{"formula": "rhombohedral Fe1 Ru1", "sg": "R3̄m", "xc": "r²SCAN", "calculated band gap Eg [eV]": 0.00}
{"formula": "orthorhombic Ac2 Ba1 N4 Ti1", "sg": "Cmcm", "xc": "r²SCAN", "calculated band gap Eg [eV]": 1.26}
{"formula": "orthorhombic Sc3 Se4", "sg": "Cmmm", "xc": "r²SCAN", "calculated band gap Eg [eV]": 0.00}
{"formula": "tetragonal La4 O4 Pb3 Sn1", "sg": "I4mm", "xc": "rev-vdW-DF2", "calculated band gap Eg [eV]": 0.00}
{"formula": "tetragonal Ta3 Tl1", "sg": "P4/mmm", "xc": "HSE", "calculated band gap Eg [eV]": 0.00}
{"formula": "trigonal S7 Ta1 Te1 W3", "sg": "P3m1", "xc": "rev-vdW-DF2", "calculated band gap Eg [eV]": 0.00}
{"formula": "tetragonal Mn1 Pt2 Sb1", "sg": "I4/mmm", "xc": "HSE", "calculated band gap Eg [eV]": 0.00}
{"formula": "trigonal Au1 Cu4 Pd7", "sg": "P3̄m1", "xc": "r²SCAN", "calculated band gap Eg [eV]": 0.00}
{"formula": "triclinic Li2 N5 Ti2 V1", "sg": "P1̄", "xc": "r²SCAN", "calculated band gap Eg [eV]": 0.83}
{"formula": "pectolite (NaCa₂Si₃O₈(OH))", "xc": "HSE", "calculated band gap Eg [eV]": 6.76}
{"formula": "rhombohedral Cr2 O3", "sg": "R3̄", "experimental value": "Cr2 O3 (eskolaite, R-3c): band gap = 3.5 eV", "xc": "HSE", "calculated band gap Eg [eV]": 3.94}
{"formula": "cubic Cd1 Mo3", "sg": "Pm3̄n", "xc": "GGA-PBEsol", "calculated band gap Eg [eV]": 0.00}